DFT results

* rhombohedral Ac2HgIr in R-3m: r²SCAN mean Bader basin volume (Ac) 28.4 Å³, mean Bader basin volume (Ir) 34.6 Å³, mean Bader basin volume (Hg) 41.3 Å³
* rhombohedral Be2F8KMo in R-3: r²SCAN+U mean Bader basin volume (K) 20.1 Å³, mean Bader basin volume (Be) 1.3 Å³, mean Bader basin volume (Mo) 12.6 Å³, mean Bader basin volume (F) 15.0 Å³
* monoclinic InO6PdSr2 in P21/c: r²SCAN mean Bader basin volume (Sr) 15.9 Å³, mean Bader basin volume (Pd) 10.4 Å³, mean Bader basin volume (In) 11.0 Å³, mean Bader basin volume (O) 13.0 Å³
* RhCu5Zn2 in Pbam: r²SCAN mean Bader basin volume (Rh) 16.1 Å³, mean Bader basin volume (Cu) 11.8 Å³, mean Bader basin volume (Zn) 11.3 Å³